DFT results

Crystal; Space group; Functional; Result; measured
3R graphite (carbon); -; r2SCAN+rVV10; "modulus of elasticity in shear 121 GPa; Young's modulus E 292 GPa; lateral contraction ratio ν 0.20; density ρ 2.28 g/cm3; bulk modulus (K) 37.7 GPa; elastic anisotropy (universal index) 103"; "C (diamond, Fd-3m): shear modulus 535 GPa (isotropic average), Poisson's ratio 0.07 (indenter), bulk modulus 442 GPa (isothermal); C (hex, P63/mmc): density 2.26 g/cm³; C (phase not stated): Young's modulus 1030 GPa (single crystal, carbon whisker, 2-10 micron, along whisker axis)"
ZrNb2C2; Immm; r2SCAN; "unscreened plasma energy of the conduction electrons 4.10 eV; lowest unscreened intraband plasma energy over electric-field directions 2.59 eV; lowest plasmon energy 18.25 eV; solar-weighted absorptance of an optically thick sample 48 %; VLT (10 nm film) 26 %; width of the photon-energy range with hyperbolic dispersion 0.00 eV"; -